## cubic BaGe2S5 (Fd-3m), electron carriers
r²SCAN + SOC results
Seebeck coefficient at room temperature and a carrier concentration of 1e+18 cm⁻³: -615 uV/K
Seebeck coefficient at room temperature and a carrier concentration of 1e+19 cm⁻³: -417 uV/K
Seebeck coefficient at room temperature and a carrier concentration of 1e+20 cm⁻³: -220 uV/K
Seebeck coefficient at room temperature and a carrier concentration of 1e+21 cm⁻³: -49 uV/K

## monoclinic Sc4W2Si3C3 (C2/c)
DFT (r2SCAN) results
mean atoms-in-molecules (AIM) basin volume for Sc: 10.2 Å³
mean atoms-in-molecules (AIM) basin volume for W: 14.7 Å³
mean atoms-in-molecules (AIM) basin volume for Si: 21.7 Å³
mean atoms-in-molecules (AIM) basin volume for C: 13.2 Å³

## perovskite SmNiO3 (Pnma)
r²SCAN+U results
distance between the nearest nickel and oxygen atoms: 1.94 angstrom
distance between the nearest samarium and oxygen atoms: 2.32 angstrom

## trigonal Al2CS (P-3m1), scheme: MBD-FI, parts: layers
HSE06+TS (on r²SCAN+rVV10's structures) results
exfoliation energy from HSE06 with the Tkatchenko–Scheffler correction: 29.6 meV/Å^2

## triclinic MnFe3V2(PO4)6 (P1)
r²SCAN+U results
shear modulus: 47.6 GPa
E: 129 GPa
Poisson's coefficient ν: 0.36
density: 3.48 g/cm^3
bulk modulus of elasticity: 150 GPa
universal anisotropy index A^U: 1.1

## monoclinic In2Ga2S5Se (C2)
DFT-PBEsol results
compression modulus: 81 GPa

## cubic La-Cu-In compound LaCu2In (Fm-3m)
DFT (r2SCAN) results
mean linear CTE at room temperature: 22.0 10⁻⁶/K
direction-averaged linear thermal expansivity at room temperature from a full quasi-harmonic calculation: 29.0 10⁻⁶/K
thermal expansivity due to electrons: 0.1 10⁻⁶/K
Gruneisen constant at room temperature: 2.55
thermal pressure coefficient at room temperature: 5.2 MPa/K
volumetric expansion from zero-point vibrations relative to the static lattice: 0.40 % of volume

## orthorhombic BaMgH3F (Pnma)
r²SCAN0 results
mean atomic volume: 15.9 Å3/atom

## monoclinic Y6AuSe3S2 (C2/m)
DFT (r2SCAN) results
compression modulus: 77 GPa

## monolayer LaOBr stacked on monolayer MoSi2N4
r²SCAN+rVV10 results
interfacial binding energy (E_b): 14.3 meV/Å^2
separation between the two sheets: 3.39 angstrom
interface dipole potential step: 0.0376 eV

## B4 ZnO, phosphorus atom occupying an oxygen lattice site
r²SCAN with HSE06 band edges results
(-1/0) defect level above the top of the valence band: 1.86 eV
(-1/0) defect level below the bottom of the conduction band: 0.67 eV
lab value: ZnO (P63mc): defect level above the valence band 0.127 eV (for P, acceptor, photoluminescence), defect level above the valence band 130 meV (for P, acceptor, O site)

## amorphous Al57Ti29Hf14 oxide
r²SCAN+rVV10 results
remark: a learned potential made the glass
c_v (harmonic, 100 K): 0.181 J g⁻¹ K⁻¹
c_v (harmonic, 150 K): 0.308 J g⁻¹ K⁻¹
c_v (harmonic, 200 K): 0.416 J g⁻¹ K⁻¹
c_v (harmonic, 250 K): 0.502 J g⁻¹ K⁻¹
c_v (harmonic, 300 K): 0.569 J g⁻¹ K⁻¹
c_v (harmonic, 400 K): 0.657 J g⁻¹ K⁻¹

## tetragonal Fe-Al compound Fe7Al (I4/mmm)
DFT (r2SCAN) results
shear modulus: 69 GPa

## monoclinic Cu2MgSiTeSe3 (Cm), hydrogen interstitial
hybrid DFT (HSE06) results
(-1/+1) defect level above the top of the valence band: 0.64 eV
(-1/+1) defect level below the bottom of the conduction band: 1.14 eV

## monoclinic C7H13BF3N (P2_1/m)
r²SCAN+rVV10 shifted to the HSE06 gap results
direct absorption edge (α = 1 μm⁻¹): 8.57 eV
calculated energy difference ΔE (absorption onset minus band gap): 0.38 eV
direct absorption edge (α = 10 μm⁻¹): 9.41 eV
linear absorption coefficient (direct transitions, 589 nm): 0.00 per μm
ideal PCE at 0.5 μm absorber thickness (direct transitions only): 0.0 %

## monoclinic C4H6O6Zn (P2_1/c)
r²SCAN+rVV10 results
distance between the nearest hydrogen and oxygen atoms: 0.99 angstrom
distance between the nearest hydrogen and carbon atoms: 1.08 angstrom
distance between the nearest carbon and oxygen atoms: 1.26 angstrom
distance between the nearest zinc and oxygen atoms: 1.96 angstrom

## orthorhombic Mg2ZnSe2S (Cmc2_1)
DFT (r2SCAN) results
density: 3.53 g/cm^3
energy relative to the most stable decomposition products: 30 meV/atom
energy of cohesion: 3.45 eV atom⁻¹

## orthorhombic barium lanthanum antimonide BaLa4Sb5 (Immm)
r²SCAN+rVV10 results
Fermi-level density of states g(E_F) in the presence of SOC: 0.41 per eV per atom

## P4/mmm FePt(100) on F-43m YNiBi(110)
r²SCAN+rVV10 results
remark: this method failed a lab check: work of separation
separation work: 3.33 J/m^2

## rhombohedral sodium lithium tin chloride NaLiSn2Cl6 (R3)
hybrid DFT (HSE06) results
wavenumber of the lowest-lying optical phonon at the Brillouin zone centre (negative if imaginary): 41.40 cm-1

## Nd3Cu4Ge4 (Immm)
DFT (r2SCAN) results
electronic DOS at the Fermi energy: 0.21 per eV per atom

## tetragonal zirconium telluride ZrTe4 (P4/mcc)
r²SCAN+rVV10 results
stiffness matrix element C11: 81.0 GPa
stiffness matrix element C12: 19.1 GPa
stiffness matrix element C13: 5.0 GPa
stiffness matrix element C33: 63.4 GPa
stiffness matrix element C44: 16.6 GPa
stiffness matrix element C66: 30.8 GPa

## amorphous Co81Sc12B7
DFT (r2SCAN) results
remark: a learned potential made the glass
density: 7.59 g/cm^3

## monoclinic C16H16N2O4Zn (P2/c)
r²SCAN+rVV10 results
energy above the convex hull: 174 meV/atom
energy of cohesion: 4.97 eV atom⁻¹
density: 1.53 g/cm^3

## triclinic cesium chromium sulfide Cs4Cr2S5 (P-1)
r²SCAN+rVV10 results
distance between the nearest chromium and sulfur atoms: 2.21 angstrom
distance between the nearest cesium and sulfur atoms: 3.30 angstrom

## Ti4InSnN2 (P-6m2)
DFT (r2SCAN) results
imaginary dielectric function ε_2 (interband only) at 3 eV: 12
imaginary dielectric function ε_2 (interband only) at 5 eV: 12

## tetragonal rubidium potassium sulfide Rb3KS2 (P-4m2)
SevenNet-l3i5+D3(BJ) (machine-learned potential) results
E_f: -1.14 eV atom⁻¹

## cubic Ga4AsP3 (P-43m)
hybrid DFT (HSE06) results
net magnetization: 0.00 μB/atom

## AgMgAlF6 (P-31c)
DFT (r2SCAN) results
m_h* (ab plane): 8.1 m_e
hole eff. mass (c direction): 4.2 m_e

## Hf2AlC MAX phase (P63/mmc), on the lattice of Hf2GaC
DFT-PBEsol results
average DOS within approximately ±0.2 eV of the Fermi level: 0.294 states/eV per atom

## monoclinic Sc6ZnP2Se3 (C2/m)
DFT (r2SCAN) results
stiffness matrix element C44: 76.7 GPa
stiffness matrix element C55: 42.1 GPa
stiffness matrix element C66: 36.2 GPa
stiffness matrix element C15: 16.1 GPa
stiffness matrix element C25: -10.3 GPa
stiffness matrix element C35: -10.0 GPa

## 8H perovskite NaBa4Ru3O12, at 600 K
DFT (r2SCAN) results
a-axis lattice thermal conductivity: 1.3 W/mK
b-axis lattice thermal conductivity: 1.3 W/mK
lattice part of the thermal conductivity along c: 0.95 W/mK